ZrSnO4 [Cmmm] by hybrid DFT (HSE06) -> scattering efficiency of the strongest Raman line above 50 cm⁻¹ in HSE06 101.9 10⁻⁹ per cm and steradian, scattering efficiency of all the Raman lines above 50 cm⁻¹, longitudinal ones aside, in HSE06 244.2 10⁻⁹ per cm and steradian, share of the strongest Raman line in the spectrum's area, in HSE06 42 %, highest vibration at Γ, without the longitudinal shift, in HSE06 775 cm⁻¹